Q: What does HSE06 give for Zn2LiK3F9 (P-3m1)?
A: The sizes of the largest moments within atomic spheres (Zn) is 0.14 μB and the sizes of the largest moments within atomic spheres (F) is 0.10 μB.